Calculated properties

LaSF (P4/nmm, No. 129), mobile electrons | r2SCAN + spin-orbit coupling | highest power factor over relaxation time (300 K) 3.3 ×10¹⁰ W/(m K² s) | highest power factor over relaxation time (600 K) 9.2 ×10¹⁰ W/(m K² s) | highest power factor over relaxation time (900 K) 16 ×10¹⁰ W/(m K² s)
Pb2Bi2Se5 (P-3m1), holes | r2SCAN + spin-orbit coupling (remark: The undoped crystal's own electrons and holes change the coefficient by 10 μV/K or more up to 10¹⁸ per cm³ at 300 K, up to 10¹⁹ at 600 K and up to 10²⁰ at 900 K, and the second set's often at heavier doping and lower temperature too. Those values hang on the gap, and on giving electrons and holes the same relaxation time. r2SCAN usually makes a gap too narrow. HSE06 gives these bands a gap of 0.30 eV) | highest power factor over relaxation time (300 K) 25 ×10¹⁰ W/(m K² s)
Sr₂P₂Se₆ (P2₁/c, No. 14), mobile electrons | r2SCAN + spin-orbit coupling | highest power factor over relaxation time (300 K) 13 ×10¹⁰ W/(m K² s) | highest power factor over relaxation time (600 K) 26 ×10¹⁰ W/(m K² s) | highest power factor over relaxation time (900 K) 30 ×10¹⁰ W/(m K² s)
CaAg₂Te₂ (P3̄m1, No. 164), hole-type charge carriers | r2SCAN + spin-orbit coupling | highest power factor over relaxation time (300 K) 6.3 ×10¹⁰ W/(m K² s) | highest power factor over relaxation time (600 K) 18 ×10¹⁰ W/(m K² s) | highest power factor over relaxation time (900 K) 32 ×10¹⁰ W/(m K² s)
Rb₃BAs₂ (C2/c, No. 15), hole-type charge carriers | r2SCAN + spin-orbit coupling | highest power factor over relaxation time (300 K) 6.7 ×10¹⁰ W/(m K² s) | highest power factor over relaxation time (600 K) 12 ×10¹⁰ W/(m K² s) | highest power factor over relaxation time (900 K) 15 ×10¹⁰ W/(m K² s)
Ba₂Ca₂As₂O (I4/mmm, No. 139), hole-type charge carriers | r2SCAN + spin-orbit coupling (remark: The undoped crystal's own electrons and holes change the coefficient by 10 μV/K or more up to 10¹⁸ per cm³ at 900 K, and the second set's often at heavier doping and lower temperature too. Those values hang on the gap, and on giving electrons and holes the same relaxation time. r2SCAN usually makes a gap too narrow. HSE06 gives these bands a gap of 0.97 eV) | highest power factor over relaxation time (300 K) 3.3 ×10¹⁰ W/(m K² s) | highest power factor over relaxation time (600 K) 9.8 ×10¹⁰ W/(m K² s) | highest power factor over relaxation time (900 K) 23 ×10¹⁰ W/(m K² s)
Sr₂TaN₃ (C2/c, No. 15), hole-type charge carriers | r2SCAN + spin-orbit coupling | highest power factor over relaxation time (300 K) 12 ×10¹⁰ W/(m K² s) | highest power factor over relaxation time (600 K) 16 ×10¹⁰ W/(m K² s) | highest power factor over relaxation time (900 K) 18 ×10¹⁰ W/(m K² s)
Sr₃Ga₃Ge₂NbO₁₄ (P321, No. 150), mobile electrons | HSE06 + spin-orbit coupling | highest power factor over relaxation time (with a coefficient of at least 100 microvolt per K, 300 K) 5.5 ×10¹⁰ W/(m K² s)
PbSnTe₂ (P4/mmm, No. 123), mobile electrons | HSE06 + spin-orbit coupling | highest power factor over relaxation time (with a coefficient of at least 100 microvolt per K, 300 K) 6.2 ×10¹⁰ W/(m K² s)
CuAlCOCl₄ (P1̄, No. 2), mobile electrons | HSE06 + spin-orbit coupling (remark: The electrons are so heavy that they may hop rather than move in bands, which the calculation assumes) | highest power factor over relaxation time (300 K) 5.5 ×10¹⁰ W/(m K² s) | highest power factor over relaxation time (600 K) 5.4 ×10¹⁰ W/(m K² s) | highest power factor over relaxation time (900 K) 4.7 ×10¹⁰ W/(m K² s)
Na₂HPO₃ (P2₁/c, No. 14), hole-type charge carriers | r2SCAN + spin-orbit coupling (remark: The holes are so heavy that they may hop rather than move in bands, which the calculation assumes) | highest power factor over relaxation time (300 K) 4.5 ×10¹⁰ W/(m K² s) | highest power factor over relaxation time (600 K) 5.1 ×10¹⁰ W/(m K² s) | highest power factor over relaxation time (900 K) 5.0 ×10¹⁰ W/(m K² s)
Ba₂Mg(BO₃)₂ (R3̄m, No. 166), hole-type charge carriers | HSE06 + spin-orbit coupling | highest power factor over relaxation time (300 K) 6.4 ×10¹⁰ W/(m K² s) | highest power factor over relaxation time (600 K) 15 ×10¹⁰ W/(m K² s) | highest power factor over relaxation time (900 K) 26 ×10¹⁰ W/(m K² s)
CaLa₂S₂F₄ (I4/mmm, No. 139), hole-type charge carriers | r2SCAN + spin-orbit coupling | highest power factor over relaxation time (300 K) 8.4 ×10¹⁰ W/(m K² s) | highest power factor over relaxation time (600 K) 32 ×10¹⁰ W/(m K² s) | highest power factor over relaxation time (900 K) 57 ×10¹⁰ W/(m K² s)
GaSiTe₃ (P3̄1m, No. 162), hole-type charge carriers | r2SCAN + spin-orbit coupling (remark: The undoped crystal's own electrons and holes change the coefficient by 10 μV/K or more up to 10¹⁸ per cm³ at 300 K, up to 10¹⁹ at 600 K and up to 10²⁰ at 900 K, and the second set's often at heavier doping and lower temperature too. Those values, of which some even have their sign reversed, hang on the gap, and on giving electrons and holes the same relaxation time. r2SCAN usually makes a gap too narrow. HSE06 gives these bands a gap of 0.42 eV) | highest power factor over relaxation time (with a coefficient of at least 100 microvolt per K, 300 K) 4.7 ×10¹⁰ W/(m K² s)
SrBiVO₅ (P1̄, No. 2), mobile electrons | HSE06 + spin-orbit coupling | highest power factor over relaxation time (300 K) 11 ×10¹⁰ W/(m K² s) | highest power factor over relaxation time (600 K) 17 ×10¹⁰ W/(m K² s) | highest power factor over relaxation time (900 K) 18 ×10¹⁰ W/(m K² s)
CsNaTiO3 (Cmcm), holes | HSE06 + spin-orbit coupling | highest power factor over relaxation time (300 K) 22 ×10¹⁰ W/(m K² s) | highest power factor over relaxation time (600 K) 37 ×10¹⁰ W/(m K² s) | highest power factor over relaxation time (900 K) 50 ×10¹⁰ W/(m K² s)
BaNbVO₆ (P3, No. 143), mobile electrons | HSE06 + spin-orbit coupling (remark: The electrons are so heavy that they may hop rather than move in bands, which the calculation assumes) | highest power factor over relaxation time (300 K) 8.9 ×10¹⁰ W/(m K² s) | highest power factor over relaxation time (600 K) 8.2 ×10¹⁰ W/(m K² s) | highest power factor over relaxation time (900 K) 7.3 ×10¹⁰ W/(m K² s)
KCu₃Te₂ (C2/m, No. 12), hole-type charge carriers | r2SCAN + spin-orbit coupling (remark: The undoped crystal's own electrons and holes change the coefficient by 10 μV/K or more up to 10¹⁸ per cm³ at 900 K, and the second set's often at heavier doping and lower temperature too. Those values hang on the gap, and on giving electrons and holes the same relaxation time. r2SCAN usually makes a gap too narrow. HSE06 gives these bands a gap of 1.28 eV) | highest power factor over relaxation time (300 K) 11 ×10¹⁰ W/(m K² s) | highest power factor over relaxation time (600 K) 22 ×10¹⁰ W/(m K² s)
Cu2ZnSiSe4 (I-42m), electrons | r2SCAN + spin-orbit coupling (remark: The undoped crystal's own electrons and holes change the coefficient by 10 μV/K or more up to 10¹⁸ per cm³ at 900 K, and the second set's often at heavier doping and lower temperature too. Those values hang on the gap, and on giving electrons and holes the same relaxation time. r2SCAN usually makes a gap too narrow. HSE06 gives these bands a gap of 1.50 eV) | highest power factor over relaxation time (300 K) 3.6 ×10¹⁰ W/(m K² s) | highest power factor over relaxation time (600 K) 13 ×10¹⁰ W/(m K² s) | highest power factor over relaxation time (900 K) 27 ×10¹⁰ W/(m K² s)
RbSn₂Cl₅ (I4/mcm, No. 140), hole-type charge carriers | r2SCAN + spin-orbit coupling | highest power factor over relaxation time (300 K) 13 ×10¹⁰ W/(m K² s) | highest power factor over relaxation time (600 K) 16 ×10¹⁰ W/(m K² s) | highest power factor over relaxation time (900 K) 16 ×10¹⁰ W/(m K² s)
Li4SeO5 (C2/c), electrons | HSE06 + spin-orbit coupling | highest power factor over relaxation time (300 K) 3.5 ×10¹⁰ W/(m K² s) | highest power factor over relaxation time (600 K) 9.4 ×10¹⁰ W/(m K² s) | highest power factor over relaxation time (900 K) 16 ×10¹⁰ W/(m K² s)
KAuO₂ (Pmmm, No. 47), mobile electrons | r2SCAN + spin-orbit coupling | highest power factor over relaxation time (300 K) 11 ×10¹⁰ W/(m K² s) | highest power factor over relaxation time (600 K) 34 ×10¹⁰ W/(m K² s) | highest power factor over relaxation time (900 K) 57 ×10¹⁰ W/(m K² s)
Cu₂MgSiTeSe₃ (Cm, No. 8), mobile electrons | r2SCAN + spin-orbit coupling | highest power factor over relaxation time (300 K) 3.6 ×10¹⁰ W/(m K² s) | highest power factor over relaxation time (600 K) 14 ×10¹⁰ W/(m K² s) | highest power factor over relaxation time (900 K) 28 ×10¹⁰ W/(m K² s)
rock-salt ZnO, mobile electrons | HSE06 + spin-orbit coupling | highest power factor over relaxation time (300 K) 2.0 ×10¹⁰ W/(m K² s) | highest power factor over relaxation time (600 K) 5.5 ×10¹⁰ W/(m K² s) | highest power factor over relaxation time (900 K) 10 ×10¹⁰ W/(m K² s)
Na2MgSi5O12 (P2/c), holes | r2SCAN + spin-orbit coupling (remark: The holes are so heavy that they may hop rather than move in bands, which the calculation assumes) | highest power factor over relaxation time (300 K) 5.3 ×10¹⁰ W/(m K² s) | highest power factor over relaxation time (600 K) 6.7 ×10¹⁰ W/(m K² s) | highest power factor over relaxation time (900 K) 7.0 ×10¹⁰ W/(m K² s)
AlSiSe₃ (P3̄1m, No. 162), mobile electrons | r2SCAN + spin-orbit coupling | highest power factor over relaxation time (with a coefficient of at least 100 microvolt per K, 300 K) 1.8 ×10¹⁰ W/(m K² s)
Ru2As3P (Pm), electrons | r2SCAN + spin-orbit coupling (remark: The undoped crystal's own electrons and holes change the coefficient by 10 μV/K or more up to 10¹⁹ per cm³ at 600 K and up to 10²⁰ at 900 K, and the second set's often at heavier doping and lower temperature too. Those values, of which some even have their sign reversed, hang on the gap, and on giving electrons and holes the same relaxation time. r2SCAN usually makes a gap too narrow. HSE06 gives these bands a gap of 0.84 eV) | highest power factor over relaxation time (with a coefficient of at least 100 microvolt per K, 600 K) 27 ×10¹⁰ W/(m K² s)
ordered BeTe₀.₅Se₀.₅ (P4̄m2, No. 115), mobile electrons | r2SCAN + spin-orbit coupling | highest power factor over relaxation time (with a coefficient of at least 100 microvolt per K, 300 K) 2.7 ×10¹⁰ W/(m K² s) | highest power factor over relaxation time (with a coefficient of at least 100 microvolt per K, 600 K) 15 ×10¹⁰ W/(m K² s) | highest power factor over relaxation time (with a coefficient of at least 100 microvolt per K, 900 K) 37 ×10¹⁰ W/(m K² s)
Tl₂AlF₅ (Cmcm, No. 63), mobile electrons | r2SCAN + spin-orbit coupling | highest power factor over relaxation time (with a coefficient of at least 100 microvolt per K, 300 K) 6.0 ×10¹⁰ W/(m K² s)
Mg3PN (P4/mbm), electrons | r2SCAN + spin-orbit coupling | highest power factor over relaxation time (300 K) 7.0 ×10¹⁰ W/(m K² s) | highest power factor over relaxation time (600 K) 26 ×10¹⁰ W/(m K² s) | highest power factor over relaxation time (900 K) 54 ×10¹⁰ W/(m K² s)
ZrSnO4 (I41/a), holes | HSE06 + spin-orbit coupling | highest power factor over relaxation time (300 K) 20 ×10¹⁰ W/(m K² s) | highest power factor over relaxation time (600 K) 40 ×10¹⁰ W/(m K² s) | highest power factor over relaxation time (900 K) 47 ×10¹⁰ W/(m K² s)
Ba2MgUO6 (Fm-3m), electrons | r2SCAN + spin-orbit coupling (remark: The undoped crystal's own electrons and holes change the coefficient by 10 μV/K or more up to 10¹⁸ per cm³ at 900 K, and the second set's often at heavier doping and lower temperature too. Those values hang on the gap, and on giving electrons and holes the same relaxation time. r2SCAN usually makes a gap too narrow. HSE06 gives these bands a gap of 3.63 eV; The electrons are so heavy that they may hop rather than move in bands, which the calculation assumes) | highest power factor over relaxation time (300 K) 0.16 ×10¹⁰ W/(m K² s) | highest power factor over relaxation time (600 K) 0.082 ×10¹⁰ W/(m K² s) | highest power factor over relaxation time (900 K) 0.055 ×10¹⁰ W/(m K² s)